When Al1 Au10 Ca2 Ga1 in P$\bar{4}$m2 is calculated with PBEsol, the conventional cell volume is 259.8 Å³ and the number of atoms in the cell is 14. We ran HSE06 on In1 Sr1 Te3 Y1 in C2/m and found that its unit cell volume (Z = 4) is 836.6 Å³. When PdAuAl4 in R-3m is calculated with PBE, the cell volume (hexagonal axes, Z = 3) is 324.5 Å³. When Co3 Fe2 Ni3 in P$\bar{4}$m2 is calculated with SevenNet-0 (machine-learned potential), the unit cell volume is 88.91 Å³ and the number of formula units Z is 1. We ran r2SCAN on Li2V2Se3S in P3m1 and found that its unit-cell volume is 137.0 Å³ and its number of formula units Z is 1. We ran rVV10 on Pt2 S1 Se2 Te1 in P3m1 and found that its cell volume V is 133.1 Å³, its number of formula units Z is 1 and its volume per atom is 22.19 Å³. When Ni2 S2 Te1 in P4/mmm is calculated with r2SCAN+rVV10, the unit-cell volume is 92.80 Å³, the number of atoms in the cell is 5 and the volume per atom is 18.56 Å³. When As1 Br2 Sb1 Sr4 in P2/m is calculated with PET-OMat-S (machine-learned potential), the cell volume V is 287.8 Å³ and the number of formula units Z is 1. When Sc3Mn2Cu4Si6 in Immm is calculated with PBE, the unit cell volume is 444.9 Å³ and the number of atoms in the cell is 30. When α-silver difluoride is calculated with r2SCAN+D3(BJ), the unit cell volume (12 atoms) is 163.2 Å³ and the volume per atom is 13.60 Å³. When Ca2 Nd2 Se3 Te1 in I4/mmm is calculated with r2SCAN, the conventional cell volume is 447.4 Å³ and the number of formula units Z is 2. We ran r2SCAN on SrEuNI in C2/m and found that its volume of the unit cell (Z = 4) is 416.5 Å³ and its volume per atom is 26.03 Å³. When Ba1 Mg1 O6 Pt2 in Amm2 is calculated with MACE-MPA-0 (machine-learned potential), the cell volume (20 atoms) is 255.5 Å³. We ran PBEsol on Co1 Ge1 Ir1 Si3 in R3m and found that its unit cell volume (hexagonal axes, Z = 3) is 258.1 Å³. We ran PBEsol on Ga1 Ir1 Ru1 Zn1 in F$\bar{4}$3m and found that its cell volume is 214.6 Å³ and its number of atoms in the cell is 16. When Cl6 In1 K2 Li1 in P4/mmm is calculated with PBEsol, the unit cell volume (10 atoms) is 264.0 Å³.